First-principles data

compound, symmetry, method, remark, net moment per formula unit [μB]
FeB-type HfSi, Pnma, r²SCAN, -, 0.00
AsBrV, Cmmm, HSE03, -, 0.32
BiO6PdSb, P312, vdW-DF-cx, -, 0.00
Nb35O36Zn, Pmmm, r²SCAN, -, 0.00
inverse Heusler Mn2RuSi, F-43m, r²SCAN, doubtful; other calculations of this phase find no net moment, 2.0
Ca2MnMoO6, P-1, r²SCAN+U, the magnetic order is undecided, 0.00
AsCo2Ga, Pmm2, r²SCAN, -, 0.00
In24IrO72Si23, C2, r²SCAN, the magnetic order is undecided, 1.00
Rb3S4Ta, I-43m, HSEsol, -, 0.00
Ag3ClI2, Imm2, r²SCAN+rVV10, -, 0.00
Br2Cs2I2Mg, Pnma, r²SCAN+rVV10, -, 0.00
Co3GePdSi, Pm, r²SCAN, another spin order may be lower, 2.76